Computed values

crystal  space group  functional  remark  total magnetic moment [μB per formula unit]
rhombohedral Ge11Mg4Se24Sn  No. 146  r2SCAN+rVV10  -  0.00
monoclinic LaO6Sr2Ta  No. 4  SCAN  -  0.00
Hg2Mn2SeTe3  P3m1  PBEsol+SOC  another spin order may be lower  9.91
SrTi3O6  P4/mmm  LDA  another spin order may be lower  1.74
K2Au3Si4O8  P6/mmm  r²SCAN  -  0.00
trigonal EuP2Zn2  No. 164  r2SCANh  -  7.0
orthorhombic PbSe2Tl  No. 65  r²SCAN  -  0.00
trigonal Co2Ge6Ni  No. 164  r²SCAN  -  0.00